First-principles data

- Sr2YScSe4 in P2/m: r²SCAN+rVV10 ħω_p (intraband, unscreened) 3.85 eV, minimum Drude plasma frequency over polarization directions 3.27 eV, energy of the lowest plasmon mode 1.92 eV, photon-energy span of the clear window above the plasmon 0.00 eV, solar absorptance α_s (opaque) 60 %, visible light transmission (VLT) through a 10 nm film 87 %
- intermetallic NiPtBi₄ in P2/m: r²SCAN+rVV10 ħω_p (intraband, unscreened) 5.95 eV, minimum Drude plasma frequency over polarization directions 5.03 eV, energy of the lowest plasmon mode 15.82 eV, −ε′/ε″ (633 nm) 0.27, solar absorptance α_s (opaque) 31 %, visible light transmission (VLT) through a 10 nm film 19 %
- intermetallic HfTaNi₄ in Imma: DFT-r2SCAN ħω_p (intraband, unscreened) 3.98 eV, minimum Drude plasma frequency over polarization directions 2.97 eV, energy of the lowest plasmon mode 12.08 eV, solar absorptance α_s (opaque) 50 %, visible light transmission (VLT) through a 10 nm film 27 %, hyperbolic spectral bandwidth Δ(ħω) 0.00 eV
- calcium palladium silicide (Ca₂PdSi) in Amm2: DFT-r2SCAN ħω_p (intraband, unscreened) 3.85 eV, minimum Drude plasma frequency over polarization directions 2.10 eV, energy of the lowest plasmon mode 11.88 eV, −ε′/ε″ (633 nm) 0.14, solar absorptance α_s (opaque) 49 %
- Ba4Ni3C5 in C2/m: DFT-r2SCAN ħω_p (intraband, unscreened) 1.36 eV, minimum Drude plasma frequency over polarization directions 0.70 eV, solar absorptance α_s (opaque) 64 %, visible light transmission (VLT) through a 10 nm film 45 %, hyperbolic spectral bandwidth Δ(ħω) 0.00 eV, avg. Im ε_inter for λ from 800 to 2500 nm 13
- Pt2Te2Se in R-3m: r²SCAN+rVV10 ħω_p (intraband, unscreened) 3.44 eV, minimum Drude plasma frequency over polarization directions 2.29 eV, energy of the lowest plasmon mode 19.79 eV, −ε′/ε″ (633 nm) 0.38, solar absorptance α_s (opaque) 37 %, visible light transmission (VLT) through a 10 nm film 23 %
- intermetallic CaMgPd₂ in P4/mmm: DFT-r2SCAN ħω_p (intraband, unscreened) 6.02 eV, minimum Drude plasma frequency over polarization directions 5.53 eV, energy of the lowest plasmon mode 8.68 eV, −ε′/ε″ (633 nm) 0.81, solar absorptance α_s (opaque) 27 %, visible light transmission (VLT) through a 10 nm film 41 %
- lanthanum rhodium platinum antimonide (La₂Rh₄PtSb₃) in P4̄m2: DFT-r2SCAN ħω_p (intraband, unscreened) 3.26 eV, minimum Drude plasma frequency over polarization directions 2.29 eV, energy of the lowest plasmon mode 14.21 eV, −ε′/ε″ (633 nm) 0.07, solar absorptance α_s (opaque) 45 %, visible light transmission (VLT) through a 10 nm film 31 %
- intermetallic Mg₂Ni₃Zn in P6₃/mmc: DFT-r2SCAN ħω_p (intraband, unscreened) 4.22 eV, minimum Drude plasma frequency over polarization directions 3.70 eV, −ε′/ε″ (633 nm) 0.66, solar absorptance α_s (opaque) 35 %, visible light transmission (VLT) through a 10 nm film 32 %, avg. Im ε_inter for λ from 800 to 2500 nm 40
- intermetallic LaMg₆Ag₄ in P6̄m2: DFT-r2SCAN ħω_p (intraband, unscreened) 4.69 eV, minimum Drude plasma frequency over polarization directions 4.04 eV, energy of the lowest plasmon mode 9.71 eV, −ε′/ε″ (633 nm) 1.2, solar absorptance α_s (opaque) 27 %, visible light transmission (VLT) through a 10 nm film 38 %
- yttrium gallium boride (Y₅Ga₂B₈) in P4/mbm: DFT-r2SCAN ħω_p (intraband, unscreened) 2.59 eV, minimum Drude plasma frequency over polarization directions 2.23 eV, energy of the lowest plasmon mode 16.80 eV, solar absorptance α_s (opaque) 49 %, visible light transmission (VLT) through a 10 nm film 30 %, hyperbolic spectral bandwidth Δ(ħω) 0.00 eV
- intermetallic ZrFePt₂ in I4/mmm: DFT-r2SCAN ħω_p (intraband, unscreened) 4.91 eV, minimum Drude plasma frequency over polarization directions 4.54 eV, energy of the lowest plasmon mode 13.34 eV, solar absorptance α_s (opaque) 45 %, visible light transmission (VLT) through a 10 nm film 18 %, hyperbolic spectral bandwidth Δ(ħω) 0.00 eV